Simulation summary

Calculations on intermetallic NiPt₃Ga (Cmcm) with r2SCAN + SOC yield a spin magnetization μ₀M of 0.20 T.
Calculations on an interstitial N atom in wurtzite zinc(II) oxide (at the chemical potential limit most favorable to the defect) with r2SCAN with HSE06 band edges (remark: further charges may be stable) yield a defect formation energy E^f for a mid-gap Fermi level of 4.64 eV.
With r2SCAN with HSE06 band edges, we obtain for a Sn vacancy defect in SnGeO₄ (Cmmm) a (+1/0) defect level above the top of the valence band of 1.23 eV, a (+1/0) defect level below the bottom of the conduction band of 1.74 eV, a (0/-3) defect level above the top of the valence band of 1.98 eV, a (0/-3) defect level below the bottom of the conduction band of 0.99 eV, a (-3/-4) defect level above the top of the valence band of 2.33 eV and a (-3/-4) defect level below the bottom of the conduction band of 0.64 eV.
Calculations on intermetallic BaPd₃In₂ (P6/mmm) with DFT-r2SCAN yield a number of electrons in occupied 5p states per In atom of 2.2 and a band center ε_5p − EF of occupied In states of -2.88 eV.
Calculations on Ti3InO (Cmcm) with Meep, on r2SCAN yield a wire grid polarizer contrast ratio at 248 nm of 26.5 dB and a wire-grid transmittance T at λ = 248 nm of 45 %.
With r2SCAN+U, we obtain for K₂ZnCoF₆ (potassium zinc cobalt fluoride) (Fm3̄m) a total magnetic moment per atom of 0.00 μ_B/atom.
Calculations on intermetallic InZrSc₅Sn (Amm2) with DFT-HSE06 yield a computed VBM–CBM gap of 0.00 eV.
With DFT-r2SCAN, we obtain for inverse spinel dizinc stannate (Imma) an electron effective mass along c of 0.25 m0, an electron effective mass along b of 0.25 m0 and an effective mass of electrons along the crystallographic a axis of 0.25 m0. Measurements on Zn2SnO4 (Fd-3m) find an electron mass of 0.23 m_e.
Calculations on AgGe₂Te₄ (P4̄2m) with r2SCAN+rVV10 yield an electronic DOS at the Fermi energy of 0.42 per eV per atom.
Calculations on Li₂PbGeS₄ (I4̄2m) with r2SCAN shifted to the HSE06 gap yield a direct absorption onset at α = 1 μm⁻¹ of 3.09 eV, a computed offset of the absorption onset above the band gap of 0.04 eV, a direct absorption onset at α = 10 μm⁻¹ of 3.23 eV, a 589 nm absorption coefficient due to k-conserving transitions of 0.00 per μm and a theoretical maximum power conversion efficiency of a 0.5 μm thick solar cell from direct absorption of 3.5 %.
With DFT-r2SCAN, we obtain for intermetallic Ti₆MoCo (I4/mmm) an absolute value of the nuclear quadrupole coupling constant of cobalt of 4.15 MHz and a maximum cobalt nuclear quadrupole resonance (NQR) frequency of 0.888 MHz.
Calculations on MnNi5 (Cmmm) with DFT-r2SCAN yield a site-resolved magnetic moment (Mn) of 3.53 Bohr magnetons.